Simulation summary

Calculations on C11H12FIN4O3 in P1 with r2SCAN+D3(BJ) yield a lowest optical phonon frequency at Γ (imaginary shown as negative) of 47.15 cm⁻¹.
With r2SCAN meta-GGA, we obtain for NpZnKO5 in C2/c a formation energy of -2.30 eV per atom.
Calculations on LaNa2CsCl6 in R3 with HSE06+BSE (remark: doubtful) yield a lowest direct exciton binding energy of 2.055 eV, a lowest bright exciton energy of 4.525 eV and a real part of the complex refractive index at 589 nm with excitonic effects of 1.764.
Calculations on Y2Ag3 in I4/mmm with r2SCAN meta-GGA yield a G-modulus of 27 GPa and an E-modulus of 73 GPa.
With DFT (PBEsol), we obtain for HgPdTl2Cl6 in C2/m (+1.5% shear strain between [001] and [010]) a lowest optical phonon frequency at Γ (imaginary shown as negative) of 24.12 cm⁻¹, a mean clamped-ion dielectric constant of 4.601 and a n_avg (long-wavelength limit, mean over directions) of 2.145.
Calculations on Sc2La4O9 in P3m1 (on the lattice of La4Y2O9) with DFT (PBEsol) yield a computed E_gap of 2.99 eV.
Calculations on AgK2Rb3O2Te in P-4m2 with DFT (PBEsol) yield a G_Hill of 10.04 GPa, a VRH Young's modulus of 26.24 GPa, a highest Γ-point phonon frequency of the simulation cell of 530.5 cm⁻¹, a formation energy referenced to the P4/mmm phases of Rb5AgO2Te and K5AgO2Te of 5.618 meV/atom, a Poisson's ratio (Hill) of 0.306 and a vL (polycrystal) of 3.203 km/s.
With r2SCAN meta-GGA, we obtain for Ca2SrB18 in P4/mmm an EFG Vzz (Sr) of 0.04 ×10²¹ V/m², an EFG asymmetry parameter η at the Sr site of 0.00, a Sr NQCC (absolute value) of 0.313 MHz, a position of the highest-frequency peak in the strontium NQR spectrum of 0.052 MHz and an EFG Vzz (Ca) of -0.01 ×10²¹ V/m².
Calculations on the ferroelectric orthorhombic hafnium oxide (110)/cubic zirconia (110) interface with r2SCAN+rVV10 yield an ideal work of separation of 3.76 J/m², a shortest film–substrate distance of 2.12 angstrom and an interfacial dipole shift of 0.422 eV.
Calculations on C2/m Nb6C5(110) on R-3m Bi2Se3(0001) with r2SCAN+rVV10 (remark: this method failed a lab check: work of separation) yield an ideal work of separation of 1.91 J/m².
Calculations on Al5Pd2Hf in I4/mmm with r2SCAN meta-GGA yield a reflectance at a wavelength of 450 nm of 55 %, a reflectance at a wavelength of 550 nm of 56 %, a reflectance at a wavelength of 633 nm of 56 % and a reflectance at a wavelength of 650 nm of 56 %.
With PET-OMat-S (machine-learned potential), we obtain for Cu7CdO8 in P3m1 a cell volume per atom of 12.2 Å³/atom.